Crystal, Space group, System, Method, Result
LiNbO3-type O₃SnZn, -, T = 300 K, r²SCAN, frequency ω at which the normalized cumulative κ_L reaches 50% 64 cm⁻¹; frequency ω at which the normalized cumulative κ_L reaches 90% 189 cm⁻¹
AuF₄Sr, #140, T = 300 K, r²SCAN, frequency ω at which the normalized cumulative κ_L reaches 50% 39 cm⁻¹; frequency ω at which the normalized cumulative κ_L reaches 90% 121 cm⁻¹
FO₁₂Se₄Y₃, #173, T = 300 K, r²SCAN, frequency ω at which the normalized cumulative κ_L reaches 50% 32 cm⁻¹; frequency ω at which the normalized cumulative κ_L reaches 90% 144 cm⁻¹
ordered Sc₂Se₀.₅S₂.₅, #12, T = 300 K, r²SCAN, frequency ω at which the normalized cumulative κ_L reaches 50% 66 cm⁻¹; frequency ω at which the normalized cumulative κ_L reaches 90% 167 cm⁻¹
SSeW, #164, T = 600 K, r²SCAN+rVV10, frequency ω at which the normalized cumulative κ_L reaches 50% 94 cm⁻¹; frequency ω at which the normalized cumulative κ_L reaches 90% 137 cm⁻¹
KNa₃O₅W, #12, T = 300 K, r²SCAN, frequency ω at which the normalized cumulative κ_L reaches 50% 49 cm⁻¹; frequency ω at which the normalized cumulative κ_L reaches 90% 247 cm⁻¹
Yb2Ge2O7, Fd-3m, at 600 K, r²SCAN, frequency ω at which the normalized cumulative κ_L reaches 50% 61 cm⁻¹; frequency ω at which the normalized cumulative κ_L reaches 90% 246 cm⁻¹
LiLuW2O8, P2/c, at 300 K, r²SCAN, frequency ω at which the normalized cumulative κ_L reaches 50% 55 cm⁻¹; frequency ω at which the normalized cumulative κ_L reaches 90% 295 cm⁻¹
BiNi2FeO6, R3, at 600 K, r²SCAN+U, frequency ω at which the normalized cumulative κ_L reaches 50% 59 cm⁻¹; frequency ω at which the normalized cumulative κ_L reaches 90% 159 cm⁻¹
NiSn(PO4)2, P21/m, at 600 K, r²SCAN+U, frequency ω at which the normalized cumulative κ_L reaches 50% 59 cm⁻¹; frequency ω at which the normalized cumulative κ_L reaches 90% 139 cm⁻¹
Mn₃Pd₅, #65, T = 600 K, r²SCAN, frequency ω at which the normalized cumulative κ_L reaches 50% 74 cm⁻¹; frequency ω at which the normalized cumulative κ_L reaches 90% 144 cm⁻¹
Cu₂GeS₄Sr, #154, T = 300 K, r²SCAN, frequency ω at which the normalized cumulative κ_L reaches 50% 37 cm⁻¹; frequency ω at which the normalized cumulative κ_L reaches 90% 61 cm⁻¹
CuGePS, #160, T = 600 K, r²SCAN, frequency ω at which the normalized cumulative κ_L reaches 50% 53 cm⁻¹; frequency ω at which the normalized cumulative κ_L reaches 90% 117 cm⁻¹
weberite-type Na₂O₇Te₂, -, T = 300 K, r²SCAN, frequency ω at which the normalized cumulative κ_L reaches 50% 65 cm⁻¹; frequency ω at which the normalized cumulative κ_L reaches 90% 274 cm⁻¹
KGeON, Pca21, at 300 K, r²SCAN, frequency ω at which the normalized cumulative κ_L reaches 50% 60 cm⁻¹; frequency ω at which the normalized cumulative κ_L reaches 90% 301 cm⁻¹
Cr₃RbS₃, #176, T = 600 K, r²SCAN, frequency ω at which the normalized cumulative κ_L reaches 50% 87 cm⁻¹; frequency ω at which the normalized cumulative κ_L reaches 90% 196 cm⁻¹
SnV3O8, P1, at 600 K, r²SCAN+U, frequency ω at which the normalized cumulative κ_L reaches 50% 84 cm⁻¹; frequency ω at which the normalized cumulative κ_L reaches 90% 259 cm⁻¹
KO₃Sb, #227, T = 600 K, r²SCAN, frequency ω at which the normalized cumulative κ_L reaches 50% 104 cm⁻¹; frequency ω at which the normalized cumulative κ_L reaches 90% 559 cm⁻¹
SrB12H12, P31c, at 600 K, r²SCAN, frequency ω at which the normalized cumulative κ_L reaches 50% 51 cm⁻¹
CrFeO₁₂V₄, #5, T = 600 K, r²SCAN+U, frequency ω at which the normalized cumulative κ_L reaches 50% 56 cm⁻¹; frequency ω at which the normalized cumulative κ_L reaches 90% 169 cm⁻¹
scheelite-type EuMoO₄, -, T = 300 K, r²SCAN, frequency ω at which the normalized cumulative κ_L reaches 50% 56 cm⁻¹; frequency ω at which the normalized cumulative κ_L reaches 90% 221 cm⁻¹
CoMg₅O₆, #12, T = 600 K, r²SCAN+U, frequency ω at which the normalized cumulative κ_L reaches 50% 112 cm⁻¹; frequency ω at which the normalized cumulative κ_L reaches 90% 379 cm⁻¹
wolframite-type MnMoO₄, -, T = 300 K, r²SCAN+U, frequency ω at which the normalized cumulative κ_L reaches 50% 81 cm⁻¹; frequency ω at which the normalized cumulative κ_L reaches 90% 264 cm⁻¹
Ca2ZnO3, Cmc21, at 600 K, r²SCAN, frequency ω at which the normalized cumulative κ_L reaches 50% 74 cm⁻¹; frequency ω at which the normalized cumulative κ_L reaches 90% 194 cm⁻¹